DFT results

Mg8PdAu2 [C2/m] by r2SCAN meta-GGA => ΔE_hull 32 meV atom⁻¹, crystal binding energy relative to isolated atoms 2.67 eV/atom, density of states at the Fermi level 0.32 per eV per atom, unrenormalized Sommerfeld coefficient γ0 8.2 mJ/(mol K²), mass density 5.44 g/cm3, E_form (SOC) -0.438 eV/atom